DFT results

Formula, Space group, Functional, Result
Co2MnGe, No. 123, DFT-r2SCAN, minimum Co–Ge interatomic distance 2.47 Å; minimum Co–Mn interatomic distance 2.47 Å
Ca2AgAu3Sn4, No. 115, DFT-r2SCAN, minimum Au–Sn interatomic distance 2.63 Å; minimum Ag–Sn interatomic distance 2.76 Å; minimum Ca–Sn interatomic distance 3.43 Å
Sr2MgRh4Sb3, No. 115, DFT-r2SCAN, minimum Rh–Sb interatomic distance 2.61 Å; minimum Mg–Rh interatomic distance 2.65 Å; minimum Sr–Rh interatomic distance 3.38 Å
SrCeS2F, No. 129, DFT-r2SCAN, minimum Sr–F interatomic distance 2.48 Å; minimum Ce–S interatomic distance 2.57 Å
Mg6GaAl, No. 123, DFT-r2SCAN, minimum Mg–Al interatomic distance 3.06 Å; minimum Mg–Ga interatomic distance 3.06 Å; distance between nearest magnesium atoms 3.06 Å
(C12H14N2)Cl2, No. 2, r²SCAN+rVV10, minimum H–N interatomic distance 1.06 Å; minimum C–H interatomic distance 1.08 Å; minimum C–N interatomic distance 1.34 Å; distance between nearest carbon atoms 1.37 Å; minimum H–Cl interatomic distance 1.98 Å
Zr6InSb2, No. 189, DFT-r2SCAN, minimum Zr–In interatomic distance 2.81 Å; minimum Zr–Sb interatomic distance 2.92 Å
Ca2MgRu2, No. 71, DFT-r2SCAN, distance between nearest ruthenium atoms 2.39 Å; minimum Mg–Ru interatomic distance 2.67 Å; minimum Ca–Ru interatomic distance 3.09 Å
Y3PtAg2In3, P-62m, DFT-r2SCAN, minimum Pt–In interatomic distance 2.80 Å; minimum Ag–In interatomic distance 2.91 Å; minimum Y–Pt interatomic distance 3.06 Å
Ba6NiAu2, No. 58, DFT-r2SCAN, minimum Ba–Ni interatomic distance 3.11 Å; minimum Ba–Au interatomic distance 3.28 Å
Sc4C2SeS, No. 187, DFT-r2SCAN, minimum Sc–C interatomic distance 2.34 Å; minimum Sc–S interatomic distance 2.67 Å; minimum Sc–Se interatomic distance 2.75 Å
Hf2FePd, No. 123, DFT-r2SCAN, minimum Hf–Fe interatomic distance 2.74 Å; minimum Hf–Pd interatomic distance 2.87 Å